DFT results

| formula | symmetry | case | theory | electron effective mass [m₀] | expt. |
|---|---|---|---|---|---|
| Ba4S3Se | Pm-3m, no. 221 | - | PBE+D3(BJ) | 0.39 | - |
| cubic boron phosphide | - | -4.5% biaxial strain in the (111) plane, other dimensions held | GFN1-xTB (tight binding) | 0.50 | unstrained BP (zincblende, F-43m): electron mass 0.67 m_e (300 K) |
| Ge3SiO8 | C2 | - | GGA-PBEsol | 0.52 | - |
| CdMgSe2 | P3m1, no. 156 | on the lattice of MgZnSe2 | GLLB-SC | 0.18 | - |